Calculated properties

N8Sb3V3 (space group Pm, #6) by DFT-PBE => unit-cell volume (14 atoms) 240.6 Å³
GeSb4Se7 (space group P-3m1) by vdW-DF2 => unit-cell volume (Z = 1) 370.0 Å³, volume per atom 30.83 Å³
O12V5 (space group P-1, #2) by DFT-r2SCAN => unit-cell volume 511.4 Å³, number of atoms in the cell 34
Zr4CAs2N (space group P-3m1) by DFT-r2SCAN => unit-cell volume (Z = 1) 129.4 Å³, volume per atom 16.18 Å³
ordered Hg0.4Zn0.6S (space group Imm2, #44) by r2SCANh => unit-cell volume 436.8 Å³, number of atoms in the cell 20
AlB8Cd3 (space group P6/mmm, #191) by DFT-HSE06 => unit-cell volume (Z = 1) 124.3 Å³
GeHgSe4Sr (space group Ama2, #40) by DFT-r2SCAN => unit-cell volume 799.3 Å³, number of atoms in the cell 28
P4Sc5Se (space group R-3m, #166) by MACE-MPA-0 (machine-learned potential) => unit-cell volume (hexagonal axes) 573.1 Å³, number of formula units Z 3, volume per atom 19.10 Å³
CsSrCl3 (space group Cmcm) by r2SCAN+rVV10 => unit-cell volume (20 atoms) 663.8 Å³, volume per atom 33.19 Å³
Ba2OTe (space group I4/mcm, #140) by r2SCAN+rVV10 => unit-cell volume (16 atoms) 493.1 Å³
O6Ti3V (space group R3, #146) by SCAN => unit-cell volume (hexagonal axes) 308.1 Å³, number of atoms in the cell 30
MoTa2Zn (space group P4/mmm, #123) by DFT (LDA) => unit-cell volume (Z = 1) 62.83 Å³
BaClNSr (space group P2_1/m, #11) by r2SCAN+rVV10 => unit-cell volume 199.2 Å³, number of atoms in the cell 8, volume per atom 24.90 Å³
CrW (space group Cmmm, #65) by DFT (LDA) => unit-cell volume (4 atoms) 53.27 Å³
N2SiSr (space group I-42d, #122) by DFT-r2SCAN => unit-cell volume 209.9 Å³, number of formula units Z 4
Cu2GaPt (space group P4/mmm, #123) by DFT-PBEsol => unit-cell volume (4 atoms) 51.89 Å³
CrO6Sn2 (space group P4_2/mnm, #136) by DFT-PBEsol => unit-cell volume (Z = 2) 202.4 Å³, volume per atom 11.24 Å³
Ir5MgW4 (space group P4/mmm, #123) by DFT-r2SCAN => unit-cell volume 149.1 Å³, number of formula units Z 1
potassium metasilicate (space group P2_1/c, #14) by r2SCAN+D3 => unit-cell volume 1177 Å³, number of formula units Z 12
CuCdZnO3 (space group P-3m1) by vdW-DF2 => unit-cell volume 143.2 Å³, number of formula units Z 2
ScAuAg (space group P4/mmm) by DFT-PBEsol => unit-cell volume 107.3 Å³, number of formula units Z 2
O9V4Zn2 (space group P-1, #2) by r2SCAN+U => unit-cell volume 302.1 Å³, number of atoms in the cell 30
Pt5W (space group P-62m, #189) by DFT-r2SCAN => unit-cell volume (Z = 1) 91.56 Å³
potassium chloride (space group P6_3/mmc, #194) by DFT-PBE => unit-cell volume (4 atoms) 159.3 Å³